Simulation summary

r²SCAN run on tetragonal In1 Ni2 Sc2 [P4/mbm], neutral missing Ni atom (V_Ni), Ni-rich finished: defect formation energy (no ionic relaxation) = 0.79 eV, variation of the total magnetic moment = 0.0 μB
r²SCAN run on hexagonal Cu1 Ge1 La3 S7 [P63], neutral missing Cu atom (V_Cu), Cu-rich finished: defect formation energy (no ionic relaxation) = 1.97 eV
r²SCAN run on defect chalcopyrite cobalt thiogallate, neutral missing Ga atom (V_Ga), Wyckoff position 2c at (0, 0.5, 0.25), Ga-rich limit finished: defect formation energy (no ionic relaxation) = 5.22 eV, variation of the total magnetic moment = 1 μB
r²SCAN run on hexagonal Be3 F9 Rb1 Zn1 [P-6c2], neutral missing F atom (V_F), 12l Wyckoff site, x = 0.08, y = 0.42, z = 0.12, fluorine-rich finished: defect formation energy (no ionic relaxation) = 6.89 eV, variation of the total magnetic moment = 1 μB
r²SCAN run on orthorhombic Cu3 O5 Sr2 [Cmmm], neutral missing Sr atom (V_Sr), Sr-rich finished: defect formation energy (no ionic relaxation) = 8.48 eV, variation of the total magnetic moment = 0.0 μB
r²SCAN run on monazite-(Nd) (neodymium phosphate), neutral missing P atom (V_P), P-rich finished: defect formation energy (no ionic relaxation) = 16.72 eV, net magnetic moment change without the 4f contribution = 1 μB
r²SCAN run on monoclinic NiCo2Se4 [C2/m], neutral Co vacancy, Co-rich finished: defect formation energy (no ionic relaxation) = 1.44 eV
r²SCAN run on Bi6SeO12 [R-3], neutral O vacancy, site 18f at 0.04 0.16 0.89, O-rich (remark: Another defect let the crystal relax to a form that is 7 meV per atom lower, so the crystal is unstable at 0 K, and these numbers are for the undistorted form) finished: defect formation energy (no ionic relaxation) = 2.55 eV, variation of the total magnetic moment = 0.0 μB